| crystal | space group | case | functional | result | measured |
|---|---|---|---|---|---|
| Ca<sub>8</sub>PdN<sub>4</sub> | F-43m | - | r2SCAN meta-GGA | mean electron mass 1.80 m_e | - |
| Li3SmSb2 | P-3m1, no. 164 | - | r2SCAN meta-GGA | mean Bader basin volume (Li) 3.8 Å³; mean Bader basin volume (Sm) 21.0 Å³; mean Bader basin volume (Sb) 49.5 Å³ | - |
| SrFePoO<sub>6</sub> | C2 | - | r2SCAN+U | mean electron mass 2.80 m_e | - |
| Cr2FeP3 | P21/c | - | r2SCAN meta-GGA | energy of formation -0.48 eV/atom | - |
| orthorhombic calcium bismuth tantalate | - | point defect Bi<sub>Ta</sub> | r2SCAN with HSE06 band edges | transition level above valence band (0/-2) 2.22 eV; transition level below conduction band (0/-2) 2.03 eV | - |
| ideal β-cristobalite silicon(IV) oxide | - | (110) slab, terminated by a half-occupied layer of O over SiO | r2SCAN meta-GGA | surface energy 2.02 J/m2 | SiO2 (phase not stated): mean surface energy 0.307 J/m² (silica) |
| GeSi<sub>2</sub> | I4<sub>1</sub>/amd | (001) in-plane biaxial strain of +1.6% | Tersoff (force field) | energy relative to the unstrained cell 4.841 meV/atom; mean in-plane stress, positive in tension 2.293 GPa | - |
| MoMnSb | F-43m | - | r2SCAN meta-GGA | wavelength (dip in reflectance) 420 nm; reflectance (dip in reflectance) 46 % | - |